Computed values

Cu4Hf3O8 [R-3m, rhombohedral]
functional: r2SCAN+U
formation energy: -2.39 eV/atom